DFT results

hexagonal V$_{2}$CSb (space group P6$_{3}$/mmc, no. 194) by r2SCAN meta-GGA → reflectivity at 450 nm 47 %, reflectivity at 550 nm 53 %, reflectivity at 633 nm 57 %, reflectivity at 650 nm 57 %
orthorhombic Zn$_{5}$Y$_{2}$Ge (space group Cmcm, no. 63) by r2SCAN meta-GGA → reflectivity at 450 nm 51 %, reflectivity at 550 nm 51 %, reflectivity at 633 nm 55 %, reflectivity at 650 nm 56 %
orthorhombic Y$_{7}$Ge$_{3}$N$_{2}$ (space group Cmmm, no. 65) by r2SCAN meta-GGA → reflectivity at 450 nm 42 %, reflectivity at 550 nm 39 %, reflectivity at 633 nm 40 %, reflectivity at 650 nm 40 %
orthorhombic Al$_{6}$Pd (space group Cmcm, no. 63) by r2SCAN meta-GGA → reflectivity at 450 nm 77 %, reflectivity at 550 nm 80 %, reflectivity at 633 nm 81 %, reflectivity at 650 nm 81 %
orthorhombic Au$_{2}$La$_{3}$Ca (space group Pmc2$_{1}$, no. 26) by r2SCAN meta-GGA → reflectivity at 450 nm 52 %, reflectivity at 550 nm 59 %, reflectivity at 633 nm 63 %, reflectivity at 650 nm 63 %
tetragonal Zr$_{8}$C$_{4}$O (space group P-4m2, no. 115) by r2SCAN meta-GGA → reflectivity at 450 nm 42 %, reflectivity at 550 nm 42 %, reflectivity at 633 nm 45 %, reflectivity at 650 nm 46 %
Ta4Ir5Zn (space group P4/mmm) by r2SCAN meta-GGA → reflectivity at 450 nm 54 %, reflectivity at 550 nm 51 %, reflectivity at 633 nm 47 %, reflectivity at 650 nm 46 %
Mg3PdCu (space group Cmcm) by r2SCAN meta-GGA → reflectivity at 450 nm 66 %, reflectivity at 550 nm 69 %, reflectivity at 633 nm 70 %, reflectivity at 650 nm 71 %
tetragonal Pd$_{2}$Mg$_{4}$Y (space group P4$_{2}$/mnm, no. 136) by r2SCAN meta-GGA → reflectivity at 450 nm 60 %, reflectivity at 550 nm 63 %, reflectivity at 633 nm 68 %, reflectivity at 650 nm 70 %
orthorhombic IrRhNb$_{14}$ (space group Cmmm, no. 65) by r2SCAN meta-GGA → reflectivity at 450 nm 57 %, reflectivity at 550 nm 65 %, reflectivity at 633 nm 68 %, reflectivity at 650 nm 68 %
La3NiIn (space group C2/m) by r2SCAN meta-GGA → reflectivity at 450 nm 55 %, reflectivity at 550 nm 58 %, reflectivity at 633 nm 59 %, reflectivity at 650 nm 58 %
orthorhombic GaRhGe$_{2}$ (space group Cmcm, no. 63) by r2SCAN meta-GGA → reflectivity at 450 nm 55 %, reflectivity at 550 nm 55 %, reflectivity at 633 nm 54 %, reflectivity at 650 nm 55 %